Calculations on Sr₂ZnAlIn₂ [P1] with HSE06 yield a unit cell volume of 163.4 Å³ and a number of formula units Z of 1.